- Nb2Mo3Si (space group Cmmm): HISS volume 16 Å3/atom